First-principles data

formula, method, E − E_initial [eV]
"Si: the Si(001) surface with 2 Cl and 2 Ge added, structure 5f7779", DFT (r2SCAN), -0.52
"HfO2: monoclinic HfO2 with 1 F, 3 O and 1 Si added, and 1 Hf removed, in charge state −1, structure 18b832", DFT (r2SCAN), -2.80
"InP: the InP(110) surface with 2 O and 4 H added, and 1 P removed, structure 43e5e0", DFT (r2SCAN), -2.53